Calculated properties

ZnAu5La in I-4m2 was studied in r2SCAN, where its unsigned quadrupole coupling constant (QCC) of Zn equals 9.48 MHz and its position of the highest-frequency peak in the zinc NQR spectrum equals 2.84 MHz.